DFT results

Cr2PdCsO8 (P-3) | r2SCAN meta-GGA | electrons per atom (filled shells, O 2p) 4.7 | band centre from the valence band top (filled shells, O 2p) -3.38 eV
GaCu3Y2 (Fmmm) | r2SCAN meta-GGA | electrons per atom (filled shells, Y 4d) 2.1 | band centre from the Fermi level (filled shells, Y 4d) -2.26 eV | electrons per atom (filled shells, Cu 3d) 9.7 | band centre from the Fermi level (filled shells, Cu 3d) -3.18 eV | electrons per atom (filled shells, Ga 4s) 1.3 | band centre from the Fermi level (filled shells, Ga 4s) -6.57 eV
InPtPdSc (F-43m) | r2SCAN meta-GGA | electrons per atom (filled shells, In 5s) 1.2 | band centre from the Fermi level (filled shells, In 5s) -6.49 eV | electrons per atom (filled shells, In 5p) 2.4 | band centre from the Fermi level (filled shells, In 5p) -3.41 eV
CoZrHf2 (Pnma) | r2SCAN meta-GGA | electrons per atom (filled shells, Hf 5d) 3.0 | band centre from the Fermi level (filled shells, Hf 5d) -1.85 eV | electrons per atom (filled shells, Zr 4d) 3.1 | band centre from the Fermi level (filled shells, Zr 4d) -1.75 eV | electrons per atom (filled shells, Co 3d) 7.9 | band centre from the Fermi level (filled shells, Co 3d) -2.14 eV
CoNiPr2O6 (R-3) | r2SCAN+U | electrons per atom (filled shells, Pr 5d) 1.2 | band centre from the valence band top (filled shells, Pr 5d) -3.27 eV | electrons per atom (filled shells, Ni 3d) 8.1 | band centre from the valence band top (filled shells, Ni 3d) -3.25 eV | electrons per atom (filled shells, Co 3d) 6.9 | band centre from the valence band top (filled shells, Co 3d) -3.99 eV
C16H12ClN3S (P-1) | r2SCAN+rVV10 | electrons per atom (filled shells, S 3p) 3.8 | band centre from the valence band top (filled shells, S 3p) -3.53 eV | electrons per atom (filled shells, Cl 3p) 5.1 | band centre from the valence band top (filled shells, Cl 3p) -3.54 eV
Ru3CoZr4 (P4/mmm) | r2SCAN meta-GGA | electrons per atom (filled shells, Zr 4d) 3.0 | band centre from the Fermi level (filled shells, Zr 4d) -2.70 eV | electrons per atom (filled shells, Co 3d) 7.7 | band centre from the Fermi level (filled shells, Co 3d) -2.38 eV | electrons per atom (filled shells, Ru 4d) 7.4 | band centre from the Fermi level (filled shells, Ru 4d) -2.70 eV
Zn5La2Ge3 (Ibam) | r2SCAN meta-GGA | electrons per atom (filled shells, La 5d) 2.5 | band centre from the Fermi level (filled shells, La 5d) -2.98 eV | electrons per atom (filled shells, La 4f) 0.2 | band centre from the Fermi level (filled shells, La 4f) -1.74 eV | electrons per atom (filled shells, Zn 3d) 9.9 | band centre from the Fermi level (filled shells, Zn 3d) -7.99 eV
C12H18CdN2O6 (C2/c) | r2SCAN+rVV10 | electrons per atom (filled shells, C 2p) 2.7 | band centre from the valence band top (filled shells, C 2p) -4.53 eV | electrons per atom (filled shells, O 2p) 4.7 | band centre from the valence band top (filled shells, O 2p) -3.50 eV
C3H4BrN3O3Pb (Pna21) | r2SCAN+rVV10 | electrons per atom (filled shells, Br 4p) 5.5 | band centre from the valence band top (filled shells, Br 4p) -0.93 eV
Ti2AgLa5O7S5 (Pnma) | r2SCAN meta-GGA | electrons per atom (filled shells, Ti 3d) 2.0 | band centre from the valence band top (filled shells, Ti 3d) -4.08 eV | electrons per atom (filled shells, O 2p) 4.8 | band centre from the valence band top (filled shells, O 2p) -3.44 eV | electrons per atom (filled shells, S 3p) 4.7 | band centre from the valence band top (filled shells, S 3p) -1.74 eV
C6H6BrCuNO4 (P21/c) | r2SCAN+rVV10 | electrons per atom (filled shells, C 2p) 2.4 | band centre from the valence band top (filled shells, C 2p) -5.57 eV | electrons per atom (filled shells, O 2p) 4.7 | band centre from the valence band top (filled shells, O 2p) -4.48 eV | electrons per atom (filled shells, Br 4p) 5.6 | band centre from the valence band top (filled shells, Br 4p) -1.48 eV
CrRh2Si (Cmcm) | r2SCAN meta-GGA | electrons per atom (filled shells, Rh 4d) 8.4 | band centre from the Fermi level (filled shells, Rh 4d) -3.19 eV | electrons per atom (filled shells, Cr 3d) 4.9 | band centre from the Fermi level (filled shells, Cr 3d) -2.20 eV | electrons per atom (filled shells, Si 3p) 2.7 | band centre from the Fermi level (filled shells, Si 3p) -4.76 eV
CaIr3Sn2 (P6/mmm) | r2SCAN meta-GGA | electrons per atom (filled shells, Ir 5d) 8.3 | band centre from the Fermi level (filled shells, Ir 5d) -2.44 eV | electrons per atom (filled shells, Sn 5s) 1.4 | band centre from the Fermi level (filled shells, Sn 5s) -8.52 eV | electrons per atom (filled shells, Sn 5p) 2.8 | band centre from the Fermi level (filled shells, Sn 5p) -4.09 eV
Sn3AgSr2 (Cm) | r2SCAN meta-GGA | electrons per atom (filled shells, Ag 4d) 9.8 | band centre from the Fermi level (filled shells, Ag 4d) -5.11 eV | electrons per atom (filled shells, Sn 5s) 1.6 | band centre from the Fermi level (filled shells, Sn 5s) -7.46 eV | electrons per atom (filled shells, Sn 5p) 3.2 | band centre from the Fermi level (filled shells, Sn 5p) -2.60 eV
HgBeTe2 (P-4m2) | r2SCAN+rVV10 | electrons per atom (filled shells, Hg 5d) 10 | band centre from the valence band top (filled shells, Hg 5d) -7.23 eV | electrons per atom (filled shells, Te 5s) 1.7 | band centre from the valence band top (filled shells, Te 5s) -11.59 eV | electrons per atom (filled shells, Te 5p) 4.5 | band centre from the valence band top (filled shells, Te 5p) -2.87 eV